Simulation summary

| crystal | space group | system | functional | result |
|---|---|---|---|---|
| ordered MgTe$_{0.75}$Se$_{0.25}$ | P-4m2 | - | r²SCAN+rVV10 | bulk modulus 41 GPa |
| Sr$_{3}$MgGeN$_{4}$ | Pnna | - | r2SCAN meta-GGA | formation energy -0.85 eV per atom |
| Fe4Pt5Ni | P4/mmm | at 6 GPa | DFT (PBEsol) | density of states within about 0.2 eV of the Fermi level 0.897 states/eV per atom; spin polarisation near the Fermi level -19.92 %; largest spin moment on one atom 2.800 μB |
| stannite CuZn$_{2}$InS$_{4}$ | I-42m | - | r2SCAN meta-GGA | electron Frohlich coupling 0.367; electron polaron binding 14 meV; electron polaron mass 0.18 m_e; hole Frohlich coupling 0.857; hole polaron binding 33 meV; hole polaron mass 1.0 m_e |
| LaRuAl5 | P4/mmm | - | r2SCAN meta-GGA | permittivity at 633 nm (ε1) 0.69; permittivity at 633 nm (ε2) 14 |
| antiperovskite SrPt$_{3}$P | - | - | r2SCAN meta-GGA | states at Fermi level with spin-orbit coupling 0.46 per eV per atom |
| Sr$_{3}$Si$_{2}$P$_{4}$ | C2/c | CB electrons | r²SCAN + SOC | highest power factor over relaxation time (600 K) 25 ×10¹⁰ W/(m K² s); highest power factor over relaxation time (900 K) 40 ×10¹⁰ W/(m K² s) |
| SrGeSeO6 | P312 | at 300 K | r2SCAN meta-GGA | lattice thermal conductivity within one 100 nm grain (a) 9.2 W/(m K); lattice thermal conductivity within one 100 nm grain (b) 9.2 W/(m K); lattice thermal conductivity within one 100 nm grain (c) 4.0 W/(m K) |
| NaICl4 | C2/c | - | r²SCAN+rVV10 | theoretical band gap 2.53 eV |
| Sc4TiCd5 | P4/mmm | -0.5% biaxial strain in the (110) plane | r2SCAN meta-GGA | magnetic moment 0.16 μB per atom |
| RbTlWS4 | P21/m | - | r²SCAN+rVV10 | nearest neighbours (W–S) 2.19 Å; nearest neighbours (Tl–S) 3.19 Å; nearest neighbours (Rb–S) 3.26 Å |
| K$_{3}$CdCl$_{5}$ | I4/mcm | - | r²SCAN+rVV10 | distance to the next valence band 0.06 eV |